DFT results

Formula	Space group	Method	Result
MgSbSe2I	C2/m, monoclinic	vdW-DF	unit cell volume (20 atoms) 620.8 Å³
KCN	Cc, monoclinic	PBEsol	unit cell volume 271.3 Å³; number of atoms in the cell 12
SiIn	I-4m2, tetragonal	PET-OMat-S (machine-learned potential)	unit cell volume (4 atoms) 86.46 Å³
Nowotny–Juza LiZnAs	-	PET-MAD-S 1.6 (machine-learned potential)	unit cell volume 205.7 Å³; number of formula units Z 4